Computed values

Compound & Space group & Theory & E_f [eV atom⁻¹] \\
\hline
tetragonal GdRh2Zn & P4/mmm, #123 & r2SCAN meta-GGA & -0.6 \\